Calculated properties

Within DFT-r2SCAN, rhombohedral AlZrMoS5 (R3m) is found to have a conventional cell volume (hexagonal axes) of 3830 Å³ and a number of atoms in the cell of 192.

Cu5O2(AsO4)2 (P-1) was studied in r2SCAN+U, where its conventional cell volume (Z = 1) equals 196.5 Å³.

Within r2SCAN+U, monoclinic Mn4O7F (Pc) is found to have a conventional cell volume (Z = 2) of 230.4 Å³.

Within PET-MAD-S 1.6 (machine-learned potential), GaAlAsSb (P3m1) is found to have a conventional cell volume (4 atoms) of 104.6 Å³.

hexagonal KBe3NiF9 (P-6c2) was studied in r2SCAN+U, where its conventional cell volume equals 356.2 Å³, its number of formula units Z equals 2 and its volume per atom equals 12.72 Å³.

monoclinic CrO3 (P2_1/c) was studied in r2SCAN+rVV10, where its conventional cell volume (Z = 4) equals 228.5 Å³.

tetragonal Nb2Mo2V3CrC4 (I4mm) was studied in DFT-r2SCAN, where its conventional cell volume equals 279.5 Å³ and its number of formula units Z equals 2.

cubic RbBaPdTaO6 (F-43m) was studied in r2SCAN+rVV10, where its conventional cell volume (Z = 4) equals 514.8 Å³.

Within DFT-r2SCAN, trigonal NiIn4C2 (P-3) is found to have a conventional cell volume of 1207 Å³ and a number of formula units Z of 9.

Nb4Mn6BeZn (P-3m1) was studied in DFT-r2SCAN, where its conventional cell volume equals 171.4 Å³ and its number of formula units Z equals 1.

monoclinic InAl2As2Sb (Cm) was studied in DFT-PBEsol, where its conventional cell volume (24 atoms) equals 636.2 Å³.

tetragonal IrPdZnSn (I-4m2) was studied in DFT-r2SCAN, where its conventional cell volume (Z = 2) equals 124.4 Å³.

Within DFT-r2SCAN, La2Co3IrSi4 (P-4m2) is found to have a conventional cell volume (Z = 1) of 165.5 Å³.

Within B1WC, orthorhombic SnGeSSe (Pmmn) is found to have a conventional cell volume of 181.1 Å³ and a number of formula units Z of 2.

cubic YSc3Rh4Te4 (P-43m) was studied in DFT-HSE06, where its conventional cell volume (Z = 1) equals 251.5 Å³ and its volume per atom equals 20.96 Å³.

orthorhombic MgCd2HgSe4 (Pmm2) was studied in DFT-r2SCAN, where its conventional cell volume equals 226.7 Å³ and its number of atoms in the cell equals 8.